Calculated properties

Crystal	Space group	Case	Functional	Remark	Result
Y4SbAs2P	P2/m	-	r2SCAN+rVV10	-	average imaginary part of the interband relative permittivity (800–2500 nm) 7.6
CdSiAsP	I2_12_12_1	silicon vacancy defect (VSi), in the growth that favours it most	r2SCAN with HSE06 band edges	further charges may be stable	E_f(q = +2, E_F = E_VBM) 1.09 eV; E_f(q = +1, E_F = E_VBM) 1.56 eV; E_f(q = 0, E_F = E_VBM) 2.03 eV; E_f(q = -1, E_F = E_VBM) 3.65 eV; E_f(q = -2, E_F = E_VBM) 4.86 eV; E_f(q = -3, E_F = E_VBM) 6.22 eV
RbLi2(BH4)3	P6222	electrons	r2SCAN + SOC	-	maximum power factor per unit relaxation time (PF/τ) at 300 K 3.0 ×10¹⁰ W/(m K² s); maximum power factor per unit relaxation time (PF/τ) at 600 K 6.8 ×10¹⁰ W/(m K² s); maximum power factor per unit relaxation time (PF/τ) at 900 K 9.5 ×10¹⁰ W/(m K² s)
TiHfCN	P4/mmm	(110) facet, 6.6 Å film	DFT-PBEsol	-	vacuum work function 3.16 eV
Mg5S2SeTe2	C2/m	-	DFT-PBEsol	-	directional harmonic mean hole mass ⟨1/m_h*⟩⁻¹ 0.408 m0
MgNi2O4	I4_1/amd	at 600 K	r2SCAN+U	-	lattice thermal conductivity (κ_l) along [100] 11 W/m·K; κ_lat (b axis) 11 W/m·K; c-axis phonon thermal conductivity k_ph 8.3 W/m·K
TiO(IO3)2	Cmc21	-	r2SCAN+rVV10 shifted to the HSE06 gap	-	refractive index n (λ → ∞) 2.13; electronic contribution to the dielectric constant 4.54; index of refraction at 589 nm 2.21; double refraction at long wavelengths 0.200; birefringence (λ = 589 nm) 0.230; Abbe no. 20
Cd6S5Te	Cm	-	HISS	-	calculated minimum direct band gap 1.503 eV
Na3Al(HPO4)(PO4)(OH)	C2/m	valence-band holes	HSE06 + SOC	The holes are so heavy that they may hop rather than move in bands, which the calculation assumes	Seebeck coefficient α for a doping density of 1e+18/cm³ at 300 K 745 μV/K; Seebeck coefficient α for a doping density of 1e+19/cm³ at 300 K 547 μV/K; Seebeck coefficient α for a doping density of 1e+20/cm³ at 300 K 347 μV/K; Seebeck coefficient α for a doping density of 1e+21/cm³ at 300 K 135 μV/K
orthorhombic Ga2Se3	Imm2	holes	HSE06 + SOC	-	Seebeck coefficient α for a doping density of 1e+18/cm³ at 900 K 677 μV/K; Seebeck coefficient α for a doping density of 1e+19/cm³ at 900 K 479 μV/K; Seebeck coefficient α for a doping density of 1e+20/cm³ at 900 K 282 μV/K; Seebeck coefficient α for a doping density of 1e+21/cm³ at 900 K 100 μV/K
CaZn3Ga2	Immm	-	DFT-r2SCAN	-	electronic DOS at the Fermi energy 0.24 per eV per atom
Os/O-terminated diamond(100) interface	-	-	DFT-r2SCAN	-	interfacial energy 1.18 J m-2